Y2O3-SiO2-ZrO2 glass (molar ratio 33.3:38.7:28) / r²SCAN+rVV10 (remark: a learned potential made the glass; this method failed its lab check; its conductivities tend to be low) / Allen–Feldman κ at 600 K 0.930 W/mK
orthorhombic barium strontium sulfide (BaSr2S3) (Immm) / WC (remark: doubtful: it includes the strain energy of another functional's geometry) / ΔH_f -2.00 eV atom⁻¹
monoclinic InSb3S6 (P21/m), electron carriers / r²SCAN + SOC / peak thermoelectric power factor per relaxation time at room temperature 8.8 ×10¹⁰ W/(m K² s) / peak thermoelectric power factor per relaxation time at 600 K 14 ×10¹⁰ W/(m K² s) / peak thermoelectric power factor per relaxation time at 900 K 22 ×10¹⁰ W/(m K² s)
monoclinic TlY(CO3)2 (C2/c) / r²SCAN / first-neighbor distance r(C–O) 1.26 Å / first-neighbor distance r(Y–O) 2.28 Å / first-neighbor distance r(Tl–O) 2.84 Å
monoclinic Sb2N4SeS3 (Cm) / rVV10 / ΔH_f -0.11 eV atom⁻¹
tetragonal CuBO2 (I-42d), absolute temperature 300 K / r²SCAN / single-grain lattice thermal conductivity κ_l (a axis, 100 nm grain) 4.2 W/mK / lattice contribution to the thermal conductivity along b within one grain of size 100 nm 4.2 W/mK / lattice thermal conductivity along the c axis within a single 100 nm grain 4.6 W/mK
tetragonal Al3N2P (I-4m2) / HSE06 (remark: without LO-TO splitting) / ω_max(Γ) 680 1/cm
V-terminated vanadium aluminum carbide (0001)–titanium nitride (001) interface / r²SCAN+rVV10 / ideal work of separation 3.11 J m-2 / work of adhesion (limited to the metal's work of cohesion) 3.11 J m-2 / contact angle (CA) 42 degrees / vertical distance across the interface 2.02 Å
monoclinic chromium hafnium sulfide (Cr2HfS4) (C2/m) / r²SCAN / saturation magnetization 0.66 T / spin polarisation at the Fermi level 55 %
triclinic C17H12N2O (P-1) / r²SCAN+rVV10 / zz component of the O electric-field-gradient tensor in its principal axis system 17.0 ×10²¹ V/m² / EFG asymmetry (O) 0.57 / unsigned quadrupole coupling constant (QCC) of O 10.5 MHz / position of the highest-frequency peak in the oxygen NQR spectrum 3.00 MHz
tetragonal intermetallic MnFePt4Ga2 (P4/mmm) / r²SCAN / saturation magnetization 0.79 T / spin polarisation at the Fermi level -49 %
monoclinic C12H17NO6 (P21) / r²SCAN+rVV10 / first-neighbor distance r(H–O) 0.97 Å / first-neighbor distance r(H–N) 1.03 Å / first-neighbor distance r(C–H) 1.08 Å / first-neighbor distance r(C–O) 1.22 Å / shortest C–C bond length 1.39 Å
orthorhombic Sb(TeO3)Cl (Pnma) / r²SCAN+rVV10 / B/G 2.57 / speed of longitudinal sound waves 3.25 km/s / shear sound velocity 1.65 km/s / average speed of sound 1.84 km/s / Debye characteristic temperature 209 K / κ_L,min 0.53 W/mK
tetragonal lanthanum palladium silicide (LaPdSi) (I41md) / r²SCAN / shear modulus G 33.0 GPa / Young's modulus 89.1 GPa / Poisson's ratio (μ) 0.35 / volumetric mass density 6.75 g/cm3 / modulus of hydrostatic compression 98.5 GPa / universal elastic anisotropy index 0.11
rhombohedral intermetallic Mg5Ga (R32) / HSE06 / calculated electronic band gap 0.00 eV
tetragonal magnesium cadmium zinc sulfide (Mg3Cd3Zn2S8) (P-4), neutral native Zn interstitial (Zn_i), 32-atom supercell / MS2 / calculated largest gap near E_F 1.189 eV / calculated energy separation between the highest filled and lowest empty states 0.707 eV
tetragonal chromium rhodium oxide (CrRhO4) (I41md) / r²SCAN+U / calculated electronic band gap 0.00 eV
triclinic C13H13ClN2O (P-1) / r²SCAN+rVV10 / energy above the hull (EAH) 134 meV/atom / cohesive energy 5.02 eV atom⁻¹ / volumetric mass density 1.46 g/cm3
hexagonal SrZrSi3O9 (P-6c2) / r²SCAN (remark: signs depend on the cell's orientation) / piezoelectric polarisation per unit strain, e22 0.08 C/m2
CsY2TlSe4 (P-6m2), -1% uniaxial strain along [0001] / PBEsol / static relative permittivity 15.3
cubic potassium promethium plutonium oxide (K2PmPuO6) (Fm-3m) / r²SCAN (remark: 4f levels left out) / energy above the hull (EAH) 0.0 meV/atom / volumetric mass density 5.81 g/cm3 / non-4f contribution to the total magnetic moment 0.00 μB per formula unit
CuNi3O4 (I4/mcm) / r²SCAN+U / K_0 203 GPa
rhombohedral ZnP2N4 (R-3) / r²SCAN / average Bader charge of Zn 1.24 e / average Bader charge of P 3.66 e / average Bader charge of N -2.14 e
hexagonal intermetallic CuIn (P63/mmc), -1.5% strain applied along the [1-100] axis / PBEsol (remark: doubtful: the k-mesh, or the interpolation on it, may be too coarse; without LO-TO splitting) / ω_max(Γ) 243 1/cm
Mg3Pd4Sn (I4/mmm) / r²SCAN / imaginary part of the interband dielectric function at 0.5 eV 51 / imaginary part of the interband dielectric function at 0.75 eV 24 / imaginary part of the interband dielectric function at 1 eV 16 / imaginary part of the interband dielectric function at 1.25 eV 7.1 / imaginary part of the interband dielectric function at 1.5 eV 4.3 / imaginary part of the interband dielectric function at 2 eV 4.4
tetragonal calcium nickel ruthenium phosphide (Ca2Ni3RuP4) (P-4m2) / r²SCAN / Fermi-level density of states 0.59 per eV per atom
tetragonal strontium nickel iridium arsenide (Sr2Ni3IrAs4) (P-4m2) / r²SCAN / ρλ product along the least favorable axis 43.4 ×10⁻¹⁶ Ω m²
PbAc2I2 (R-3m) / r²SCAN+rVV10 / in-plane (ab) hole effective mass 1.1 mₑ / effective mass of holes in the c direction 12 mₑ
Ca2Cu2SiGe (P-6m2) / r²SCAN (remark: without LO-TO splitting) / ω_max(Γ) 311 1/cm
tetragonal manganese cobalt nitride (MnCoN2) (P-4m2), 1/1 superlattice / PBEsol / volume per atom 9.3 Å3/atom
monoclinic tin silicide (Sn2Si5) (C2/m), (1 0 0) surface plane, H-passivated thin film, t = 16.4 Å / HISS / calculated electronic band gap 1.17 eV
GeO2 (Pn-3m) / B3LYP / calculated smallest direct gap 3.47 eV / volumetric mass density 5.28 g/cm3 / E_hull (compound itself excluded from the hull) 367 meV/atom [measured: GeO2 (rutile, P42/mnm): band gap = 4.6 eV; GeO2 (tetragonal, P42/mnm): density = 6.24 g/cm³]